Calculated properties

[DFT-PBEsol] Y5Ni8Rh4 (I-4m2): cell volume V (Z = 2) = 544.0 Å³, volume per atom = 16.00 Å³
[DFT-r2SCAN] Zr48Si15Bi (P1): volume of the unit cell = 1337 Å³, number of formula units Z = 1, volume per atom = 20.89 Å³
[AM05] L12 Fe3Pt (Pm-3m): cell volume (4 atoms) = 49.32 Å³
[r2SCAN+SOC] CsLaIn2Br6 (R3): unit cell volume (hexagonal axes) = 1288 Å³, number of atoms in the cell = 30, volume per atom = 42.94 Å³
[vdW-DF2] ordered SnSe0.8Te0.2 (Immm): unit cell volume = 657.0 Å³, number of atoms in the cell = 20
[DFT-PBEsol] molybdenum phosphide (Cmcm): unit-cell volume = 109.5 Å³, number of atoms in the cell = 8
[r2SCAN+rVV10] CrVTe2I (Pnma): unit cell volume = 528.6 Å³, number of atoms in the cell = 20
[rVV10] GeSb2Se4 (R-3m): conventional cell volume (hexagonal axes, 21 atoms) = 546.2 Å³